| Compound | Symmetry | Theory | Pugh's ductility index (B/G) | P-wave velocity V_P [km s⁻¹] | Transverse elastic wave velocity v_t [km s⁻¹] | Average sound velocity [km s⁻¹] | θ_Debye [K] | Minimum lattice thermal conductivity [W/m·K] |
|---|---|---|---|---|---|---|---|---|
| Bi5Ru2O12 | C2/m, #12 | r2SCAN | 2.67 | 4.51 | 2.25 | 2.53 | 309 | 0.85 |